Compound	Symmetry	Theory	Magnetic moment [μB per formula unit]
Au3Ca5	I4/mcm	DFT (PBE)	0.00